First-principles data

Task: estimate the PBEsol+D3 result for Al3PAs2 (I-4m2) (+1% biaxial strain in the (001) plane).
Answer: strain energy E_s 1.475 meV atom⁻¹ and average in-plane stress (σ_xx + σ_yy)/2 (tensile > 0) 1.085 GPa